Crystal, Space group, Case, Method, Remark, Result
Sr2ScTeO6, R-3, -, r2SCAN, -, average Bader volume of Sr 16.5 Å3; average Bader volume of Sc 8.2 Å3; average Bader volume of Te 10.7 Å3; average Bader volume of O 13.9 Å3
ordered Cd0.2Zn0.8Te, No. 160, -, Stillinger-Weber (force field), -, cell volume per atom 29.4 Å³ per atom
La6CoPtAu2, No. 14, -, r2SCAN, -, calculated E_gap 0.00 eV
ordered Ag2ZnSiSe1.5S2.5, No. 1, -, DD-r²SCANH, -, calculated E_gap 2.85 eV
KRuTeO6(11-20) surface, No. 149, film thickness 10.4 Å, r2SCAN, not the ground state, highest spin magnetic moment among all atomic sites 1.700 μ_B
RaSe2, No. 15, -, r²SCAN+rVV10, -, electric field gradient V_zz at Ra -6.56 ×10²¹ V/m²; EFG asymmetry (Ra) 0.63; electric field gradient V_zz at Se 59.1 ×10²¹ V/m²; EFG asymmetry (Se) 0.08
tyrrellite (CuCo2Se4), -, -, r2SCAN, -, position of the reflectivity dip 410 nm; minimum reflectance of the dip 40 %
KTaF6, P42/mcm, -, r2SCAN, -, E_form -3.51 eV/atom